DFT results

[AM05+SOC] FeHfSb [P63mc, No. 186] (remark: another spin order may be lower): net moment per formula unit = 0.91 μB
[r2SCAN] Al2Ni2ScTa [C2/m, No. 12] (remark: the magnetic order is undecided): total spin moment per formula unit = 0.00 μB
[PBEsol] CoFeNi4Pt3 [Cm, No. 8] (remark: another spin order may be lower): total spin moment per formula unit = 8.34 μB
[r²SCAN+U] NaO2Pu [C2/c, No. 15]: total magnetic moment = 5.0 μB/formula unit
[r²SCAN+rVV10] CaCl2SeSr [P3m1, No. 156]: M_tot per f.u. = 0.00 μB
[PBEsol+U] CoO4Rh2 [Fd-3m, No. 227]: total spin moment = 0.00 μB per formula unit
[r²SCAN+rVV10] ILaRu [P-3m1, No. 164]: magnetic moment = 0.46 μB/formula unit
[r²SCAN+rVV10] Cu2S3Zn [P63/mmc, No. 194]: total magnetic moment = 0.00 μB per formula unit
[r2SCAN] AgV3Zn8 [P4/mmm, No. 123] (remark: another spin order may be lower): total spin moment per formula unit = 4.35 μB
[HSE06] HfO4RbSc [P-1, No. 2]: M_tot per f.u. = 0.00 μB
[r2SCAN] fluorite-type BaBr2 [Fm-3m, No. 225]: magnetic moment = 0.00 μB per formula unit
[LDA] CrIrMnSi [F-43m, No. 216] (remark: doubtful): magnetic moment = 2.00 μB/formula unit
[r2SCAN] Al2CePt2 [P4/nmm, No. 129]: magnetic moment per formula unit = 0.00 μB
[r²SCAN+rVV10] Cu3P2Ti [Pmc21, No. 26]: net magnetisation = 0.00 μB per formula unit
[r2SCAN] As2Ca2Mg3P2Zn [Pm, No. 6]: total magnetic moment = 0.00 μB/formula unit
[HSE06] Na2O6TeTi [R3, No. 146]: magnetic moment = 0.00 μB/formula unit
[r²SCAN+D4] HfIN [Pmmn, No. 59]: total magnetic moment = 0.00 μB per formula unit
[PBEsol] VNiSi [F-43m] (remark: another spin order may be lower): magnetic moment = 0.87 μB per formula unit
[r²SCAN+rVV10] Y3Au3Sb4 [I-43d]: magnetic moment = 0.00 μB per formula unit
[r²SCAN+U+rVV10] Na3Mn2Cl8 [P-1] (remark: the magnetic order is undecided): net magnetic moment = 9.00 μB per formula unit
[r2SCAN] Ba7PdZn [C2/m, No. 12]: net moment = 1.39 μB/formula unit
[r2SCAN] Cu2Nb [P6/mmm, No. 191]: magnetic moment = 0.00 μB per formula unit
[HSE06] AsNbO5 [P4/n, No. 85]: net magnetic moment = 0.00 μB per formula unit
[r2SCAN] Mn3Pd4Te4 [P-43m, No. 215]: total magnetic moment = 13.49 μB/formula unit
[r²SCAN+rVV10] AcAuH2 [Fm-3m, No. 225]: net magnetic moment = 0.00 μB per formula unit
[r²SCAN+rVV10] AgAu2F12 [P-1, No. 2]: magnetic moment per formula unit = 0.00 μB
[r2SCAN] Zr5As2Te4 [C2/m] (remark: the magnetic order is undecided): total magnetic moment per formula unit = 0.46 μB
[r2SCAN] Co2Pt7 [Fmmm, No. 69]: net magnetic moment = 6.32 μB per formula unit
[r²SCAN+U] Ba2Fe6O11 [Pnnm, No. 58]: total magnetic moment = 0.00 μB per formula unit
[r²SCAN+U] Cl2Fe [Cmc21, No. 36] (remark: the magnetic order is undecided): net moment = 0.00 μB/formula unit
[PBEsol] Eu2SeTe [P4/mmm, No. 123] (remark: another spin order may be lower): magnetic moment = 13.9 μB/formula unit
[r2SCAN] F6NaNiTi [P321, No. 150] (remark: another spin order may be lower): magnetic moment per formula unit = 1.00 μB